Simulation summary

According to r²SCAN, AlNi4CuP (#123) has a volume of the conventional unit cell of 79.90 Å³, a number of formula units Z of 1 and a volume per atom of 11.41 Å³.